PtSnU in P-62m was studied in PBEsol, where its volume of the unit cell equals 191.3 Å³, its number of formula units Z equals 3 and its volume per atom equals 21.26 Å³.
Within TPSS, half-Heusler GePtTi in F-43m is found to have a unit cell volume of 211.9 Å³ and a number of atoms in the cell of 12.
Within r2SCANh, Ag8Al8Cd15S32Sn in I-4 is found to have a cell volume (128 atoms) of 3000 Å³.
Within HSE06, SrCu16Be7Ge7SiSe32 in P-42m is found to have a cell volume (64 atoms) of 1347 Å³.
Ge3N8Sn3 in P-6 was studied in PBEsol, where its unit cell volume equals 198.7 Å³, its number of formula units Z equals 1 and its volume per atom equals 14.19 Å³.
Al2GaInO6 in P-6m2 was studied in PBE, where its volume of the unit cell (10 atoms) equals 112.3 Å³.
Within r2SCAN+rVV10, Mo2Se4Te2Zr in Cm is found to have a volume of the conventional unit cell (18 atoms) of 427.9 Å³ and a volume per atom of 23.77 Å³.
Within PBE0, LiFeBr4 in Cmmm is found to have a unit cell volume of 331.0 Å³ and a number of atoms in the cell of 12.
Within r2SCAN, AlIn2PdPt2Zr3 in Amm2 is found to have a unit cell volume (Z = 2) of 340.6 Å³ and a volume per atom of 18.92 Å³.
Within PBEsol, Al4CuRu in I422 is found to have a volume of the unit cell (Z = 2) of 181.3 Å³.
CdZnO2 in P3m1 was studied in SCAN, where its unit-cell volume equals 55.75 Å³, its number of formula units Z equals 1 and its volume per atom equals 13.94 Å³.
Within vdW-DF2, BrCs3O4S in P-43m is found to have a cell volume V of 269.0 Å³ and a number of formula units Z of 1.
Li2PtOsO6 in R-3 was studied in PBE, where its unit cell volume (hexagonal axes) equals 305.1 Å³ and its number of atoms in the cell equals 30.
Au2Ca8In in C2/m was studied in r2SCAN, where its unit cell volume (Z = 2) equals 712.1 Å³ and its volume per atom equals 32.37 Å³.
Within PET-OMat-S (machine-learned potential), VFe4AlSi2 in R-3m is found to have a cell volume V (hexagonal axes, 24 atoms) of 263.4 Å³ and a volume per atom of 10.98 Å³.
Within PET-OMat-S (machine-learned potential), C36 Laves phase Co2Nb is found to have a conventional cell volume (Z = 8) of 303.9 Å³.
AuRb in Pm-3m was studied in PBEsol, where its unit-cell volume equals 65.23 Å³ and its number of formula units Z equals 1.
Within PBEsol, Hg3Mg4S3Te4 in R3m is found to have a volume of the conventional unit cell (hexagonal axes) of 1229 Å³ and a number of formula units Z of 3.
AgPdSe2 in R3m was studied in r2SCAN, where its unit cell volume (hexagonal axes, 12 atoms) equals 259.3 Å³.
Within PBEsol, NaSbSe2 in R-3m is found to have a cell volume V (hexagonal axes, Z = 3) of 304.1 Å³.
Within CHGNet 0.3.0 (machine-learned potential), CrO8Ta2Ti in Imm2 is found to have a cell volume (Z = 2) of 276.1 Å³.
NaBO2 in P21/c was studied in SevenNet-l3i5 (machine-learned potential), where its conventional cell volume (Z = 4) equals 217.3 Å³.
Within r2SCAN+rVV10, C3Ti4 in R-3m is found to have a unit cell volume (hexagonal axes, Z = 3) of 240.7 Å³ and a volume per atom of 11.46 Å³.
Within PET-OMat-S (machine-learned potential), Cd2HgSeTe2 in P1 is found to have a unit-cell volume of 206.0 Å³, a number of atoms in the cell of 6 and a volume per atom of 34.33 Å³.
FO2V in P2_1/c was studied in r2SCAN+U+rVV10, where its unit cell volume equals 183.4 Å³ and its number of atoms in the cell equals 16.
RuTa7 in Im-3m was studied in HSE12s, where its cell volume (Z = 2) equals 277.0 Å³.
CdHgSSe in R3m was studied in PBE, where its conventional cell volume (hexagonal axes) equals 340.7 Å³ and its number of formula units Z equals 3.
chalcopyrite As2GeZn in I-42d was studied in MACE-MPA-0 (machine-learned potential), where its cell volume V (16 atoms) equals 375.3 Å³.
AgCdInS3 in Cm was studied in PET-OMat-S (machine-learned potential), where its unit cell volume equals 307.0 Å³ and its number of atoms in the cell equals 12.
Within LDA, Ge3O8Si in Immm is found to have a volume of the conventional unit cell of 212.6 Å³ and a number of formula units Z of 2.
HfMg2N6Zr3 in C2/m was studied in SevenNet-0 (machine-learned potential), where its cell volume V equals 282.8 Å³ and its number of formula units Z equals 2.
Within r2SCAN+rVV10, defect chalcopyrite Ga2S4Zn is found to have a unit cell volume (Z = 2) of 288.0 Å³.